Computed values

When N4Sc3Ti (space group Pm-3m, No. 221) is calculated with r2SCAN, the volume is 10.8 Å³ per atom.
When Ir-193 Moessbauer spectrometry of Ir3Ni (space group I4/mmm, No. 139) is calculated with r2SCAN, the mean isomer shift against Ir metal is 0.34 mm/s.
When Cr substituting for Ni in VNi3Se4 (space group P-43m) (1 in 12) is calculated with PBEsol, the lattice constant a is 5.327 Å, the mean distance from the doped site to its 4 nearest neighbours is 2.336 Å and the change in volume per atom is 0.015 %.
When Pt2Sr2Zn (space group Immm, No. 71) is calculated with r2SCAN, the nearest neighbours (Pt–Zn) is 2.62 Å and the nearest neighbours (Sr–Pt) is 3.18 Å.
When La2S2ScTe2 (space group I4/mmm, No. 139) is calculated with r2SCAN+rVV10, the unscreened plasma energy of free electrons is 2.54 eV, the least unscreened plasma energy over polarisations is 2.31 eV, the lowest plasmon is 15.58 eV, the sunlight absorbed by an opaque piece is 70 %, the daylight through a 10 nm film is 61 % and the width of hyperbolic range is 0.00 eV.
When BGa2Pt6 (space group Fm-3m, No. 225) is calculated with r2SCAN, the electrons per atom (filled shells, B 2p) is 2.5 and the band centre from the Fermi level (filled shells, B 2p) is -6.98 eV.
When Sb2Sr (space group P21/m, No. 11) is calculated with r2SCAN+rVV10, the theoretical band gap with spin-orbit coupling is 0.00 eV.
When O9P3V (space group P212121, No. 19) is calculated with r2SCAN+U, the mean Bader charge (V) is 2.09 e, the mean Bader charge (P) is 3.88 e and the mean Bader charge (O) is -1.53 e.